{"compound": "Rh5TaZr6", "space_group": "Immm, #71", "method": "r2SCAN", "R(450 nm) [%]": 53, "R(550 nm) [%]": 58, "R(633 nm) [%]": 62, "R(650 nm) [%]": 63}
{"compound": "CdSTe4Zn4", "space_group": "Imm2, #44", "system": "substitutional N on the S site (N_S)", "method": "r2SCAN+rVV10 with HSE06 band edges", "(0/-1) charge transition level above the VBM [eV]": 0.05, "(0/-1) charge transition level below the CBM [eV]": 1.97}
{"compound": "C10H17N3PbS2", "space_group": "P-1", "method": "r2SCAN+rVV10", "V_zz at the Pb nucleus [×10²¹ V/m²]": 8.47, "EFG asymmetry parameter η at the Pb site": 0.91}
{"compound": "Mg2Pd5Zn", "space_group": "Pbam, #55", "method": "r2SCAN", "interband contribution to ε_2 at 0.5 eV": 81, "interband contribution to ε_2 at 0.75 eV": 41, "interband contribution to ε_2 at 1 eV": 33, "interband contribution to ε_2 at 1.25 eV": 28, "interband contribution to ε_2 at 1.5 eV": 32, "interband contribution to ε_2 at 2 eV": 17}